First-principles data

Q: What does PBE+D3(BJ) give for trigonal VHfTaS6 (space group P3m1)?
A: The conventional cell volume (9 atoms) is 169.1 Å³.

Task: estimate the DFT-PBEsol result for tetragonal MgAs2O6 (space group P4_2/mnm).
Answer: conventional cell volume 171.9 Å³ and number of atoms in the cell 18